Task: estimate the DFT (r2SCAN) result for CoHfY₂ [Pnma].
Answer: calculated band-gap energy (incl. SOC) 0.00 eV

Q: What does AM05 give for magnesium indium selenide (MgIn₂Se₄) [Fd3̄m]?
A: The calculated band gap is 0.87 eV.